We ran RPBE on the (100) surface plane of A15 Nb3Sn (remark: on (100), next to Nb) and found that its barrier to splitting gaseous CH4 in RPBE is 0.38 eV, its transition-state energy for splitting CH4 in RPBE is 0.38 eV and its energy of CH4's fragments side by side in RPBE is -0.98 eV.